Formula; Space group; System; Method; Remark; Result
Ti2Ta2In; I4/mmm; -; r2SCAN; -; "spectral width of the hyperbolic regime 0.00 eV; interband ε2 averaged over 800–2500 nm 29"
C24H36N2NiO8; P1; -; r²SCAN+rVV10; -; "electric field gradient Vzz at Ni 5.96 ×10²¹ V/m²; EFG asymmetry parameter η at the Ni site 0.21; absolute value of the nuclear quadrupole coupling constant of nickel 23.4 MHz; highest Ni NQR frequency 11.8 MHz"
ordered CdS0.8Se0.2; No. 160; at p = 6 GPa; HSE06; -; computed minimum direct band gap 1.872 eV
Cu3Rh2; No. 166; biaxially strained by +1.5% in the (0001) plane; PBEsol; -; wavenumber of the lowest-lying optical phonon at the Brillouin zone centre (negative if imaginary) 74.25 1/cm
Ti3Zr3C2N4; No. 25; ε_[010] = -1.2%, uniaxial; PET-OMAD-S (machine-learned potential); -; atomic volume 10.8 Å3/atom
K3Tl3CdF8; R-3m; -; r2SCAN; -; "ab-plane hole mass 13 m0; c-axis hole effective mass 16 m0"
TiZrSr2O6; No. 123; -; r2SCAN; doubtful; effective mass of electrons 0.73 m0
tetragonal YOF; P4/nmm; -; r2SCAN; -; "frequency of the most intense Raman mode 160 1/cm; percentage contribution of the strongest mode to the total integrated Raman intensity 40; Raman scattering efficiency of the most intense mode 80 ×10⁻⁹ per cm per sr; Raman scattering efficiency integrated over the whole spectrum 200 ×10⁻⁹ per cm per sr; directionally averaged high-frequency permittivity 3.21"